First-principles data

## tetragonal BaPbSrBN₃ (I4/mmm, no. 139)
vdW-DF3-opt1 results
unit cell volume (Z = 4): 521.9 Å³

## Cu3Al (P63/mmc)
r2SCAN results
unit cell volume: 96.52 Å³
number of atoms in the cell: 8
volume per atom: 12.06 Å³

## A15 IrV₃ (Pm3̄n, no. 223)
r2SCAN results
unit cell volume (8 atoms): 108.0 Å³

## trigonal Al₃In₃P₂As₄ (P3m1, no. 156)
SevenNet-l3i5 (machine-learned potential) results
unit cell volume: 305.7 Å³
number of formula units Z: 1
volume per atom: 25.47 Å³